Computed values

1. MnTi(SO4)3 [R3c]: r2SCAN+U energy above hull 0.0 meV/atom, density 2.76 g/cm³
2. C2HgN2Te2 [Cmce]: rev-vdW-DF2 volume 24.2 Å³ per atom
3. Mo4SnPN2 [P-6m2], in the unit cell of Ti4SnPN2: HISS calculated band gap 0.00 eV
4. ZnHPO4·H2O [P-1], (001) surface: r2SCAN+rVV10 surface energy 0.37 J/m²
5. Fe3Co4Pt3 [P3m1]: r2SCAN net moment 1.70 μB per atom
6. Ge5Si [P31m]: GFN1-xTB (tight binding) calculated gap between filled and empty levels 0.065 eV
7. Ti(IO3)2F2 [P21]: r2SCAN+rVV10 electrons per atom (filled shells, F 2p) 5.6, band centre from the valence band top (filled shells, F 2p) -3.19 eV
8. Mn2TeSe2 [Immm]: HSE06 calculated band gap 0.00 eV
9. NaIn2CrF6 [Fm-3m]: HSE06 calculated least direct gap 3.66 eV
10. Ag3SbSe4 [Pmn21]: r2SCAN+rVV10 shifted to the HSE06 gap calculated onset above band gap 0.06 eV, direct absorption at 589 nm 21 per μm, efficiency of an ideal solar cell 0.5 μm thick by direct absorption 26.4 %
11. WC-type vanadium nitride: r2SCAN (remark: metallic, and in good metals electrons carry most of the heat) electronic thermal conductivity by Wiedemann Franz at 300 K 37 W/(m K), bulk over shear modulus 1.28, longitudinal sound speed 10.7 km/s, transverse sound speed 6.62 km/s, mean sound speed 7.31 km/s, Debye temperature 1066 K, minimum lattice thermal conductivity 3.2 W/(m K) [experimental value: VN (B1, Fm-3m): Debye temperature 420 K (calorimetric, computed per mole of metal atoms, not per mole of all atoms, low-temperature specific heat)]
12. Ag2HgGeSOTe2 [P1]: optPBE-vdW volume 25.1 Å³ per atom
13. AgInTeSe [P1]: PBEsol volume 23.9 Å³ per atom
14. WC-type ZrS [P-6m2], +1% biaxial strain in the (10-10) plane: LDA lowest optical phonon at the zone centre (negative if imaginary) 310.2 cm⁻¹
15. Zr5Al [P-62m]: r2SCAN interband ε2 (3 eV) 17, interband ε2 (5 eV) 7.6
16. LiSrAlF6 [P21/c]: r2SCAN+SOC valence spin splitting 0.00 meV, valence spin splitting coefficient α 0.00 eV Å, conduction spin splitting 0.00 meV, conduction spin splitting coefficient α 0.00 eV Å
17. BiAlTe3 [P21/m]: r2SCAN+rVV10 distance to the next valence band 0.38 eV
18. Mn2GeSe4 [I-42m]: GW (G₀W₀@r2SCAN) calculated band gap 2.04 eV
19. BaRhGe3 [I4mm]: r2SCAN resistivity times mean free path along worst axis 22.8 ×10⁻¹⁶ Ω m²
20. Ca3CePu2N6 [C2/m]: r2SCAN electron mass (along b) 5.2 m_e, electron mass (at 13° from the normal to the bc plane) 9.1 m_e, electron mass (at 13° from c) 22 m_e
21. Sn2GeSe2S [Cm]: HSE03 energy of mixing from Sn2GeSe3 and Sn2GeS3 in the P3m1 structure 1.362 meV/atom
22. distrontium cuprate [Immm], Al-on-Cu substitution, 1 in every 5 substituted: HSE06 (remark: doubtful: the average over energy may be far from the value at the Fermi level itself, and can even change the other way) density of states within about 0.4 eV of the Fermi level 0.097 states/eV per atom
23. CaHf3S6 [I41/amd]: r2SCAN+rVV10, from the optical spectrum plasma energy of the free electrons 2.65 eV
24. MgMn5Cr(PO4)6 [P1]: r2SCAN+U shifted to the HSE06 gap refractive index at 589 nm (at 41° from b) 1.80, refractive index at 589 nm (at 5° from c) 1.87, refractive index at 589 nm (at 36° from a) 1.95
25. Yb3Rh2H12 [P-3m1]: HSE06 calculated least direct gap 1.30 eV, calculated band gap with spin-orbit coupling 0.77 eV, calculated least direct gap with spin-orbit coupling 0.78 eV
26. PbB2S4 [I422]: r2SCAN calculated smallest direct gap 2.898 eV
27. YCo2GeSi [I4mm]: r2SCAN plasma frequency 3.97 eV, rms Fermi velocity 4.55 ×10⁵ m/s, resistivity times mean free path 15.2 ×10⁻¹⁶ Ω m², lowest plasma frequency 3.32 eV, highest plasma frequency 5.03 eV, resistivity times mean free path along best axis 10.7 ×10⁻¹⁶ Ω m²
28. CuCoO3 [R-3], at 600 kelvin: r2SCAN+U frequency below which heat is carried (50%) 108 cm-1, frequency below which heat is carried (90%) 232 cm-1
29. zinc blende cobalt mononitride: r2SCAN density 6.30 g/cm³, energy above competing phases 119 meV/atom, cohesive energy 4.65 eV/atom, states at Fermi level 0.47 per eV per atom
30. amorphous Si56C36H8 at 2.192 g/cm³: r2SCAN with HSE06's shift (remark: a learned potential made the glass; this method failed a lab check: refractive index) refractive index at 633 nm 2.947
31. MgAg5 [P-62m]: r2SCAN calculated band gap 0.00 eV
32. SrNiAl2 [R3m]: PBEsol (remark: without LO-TO splitting) top optical phonon 366 cm⁻¹